DFT (r2SCAN) predicts that La4Ti3O12 (R-3) has a unit cell volume (hexagonal axes, 57 atoms) of 702.2 Å³ and a volume per atom of 12.32 Å³.
DFT (r2SCAN) gives ZrRh4Zn2Si (P4/mmm) a unit cell volume of 112.2 Å³ and a number of atoms in the cell of 8.
DFT (r2SCAN) predicts that BaSrGe3 (Cmmm) has a unit cell volume of 620.4 Å³ and a number of atoms in the cell of 20.
PET-OMat-S (machine-learned potential) gives AuAl (P2_1/m) a unit cell volume (8 atoms) of 140.3 Å³.
DFT (r2SCAN) predicts that pyrochlore lutetium stannate has a conventional cell volume (88 atoms) of 1093 Å³.
PET-OMAD-S (machine-learned potential) predicts that Rh3Pt (Pm-3m) has a conventional cell volume (Z = 1) of 55.34 Å³.
DFT (r2SCAN) gives PdCuPb (Cmcm) a conventional cell volume (Z = 4) of 214.2 Å³.
PET-MAD-S 1.6 (machine-learned potential) gives Cs2TeI4Cl2 (I4/mmm) a unit cell volume (Z = 2) of 758.2 Å³.